Simulation summary

r2SCAN gives a dilute Mn impurity in η2-CuAl (remark: it replaces Cu) a solution energy referenced to the solute chemical potential at saturation of 0.55 eV, a ΔV on adding the solute of 2.6 Å³ per solute atom and an impurity magnetic moment of 2.9 Bohr magnetons.
r2SCAN predicts that a dilute Cu solute in Ni3B in Pnma (remark: it replaces Ni) has a solution energy referenced to the solute chemical potential at saturation of 0.18 eV and a ΔV on adding the solute of 0.9 Å³ per solute atom.